Computed values

Cs3RbCo2Cl8 in #164; r²SCAN+U+rVV10; magnetic moment: 0.00 μB per formula unit